Simulation summary

Ba3MgIr2O9 in P63/mmc, neutral O vacancy
functional: DFT-r2SCAN
vacancy-induced change in total magnetic moment: 0.00 μB

double perovskite Ba2ScSbO6, neutral Sb-site vacancy
functional: r2SCAN+rVV10
vacancy-induced change in total magnetic moment: 1 μB

calcium ferrite-type NaTi2O4, neutral O-site vacancy
functional: DFT-r2SCAN
vacancy-induced change in total magnetic moment: 0.00 μB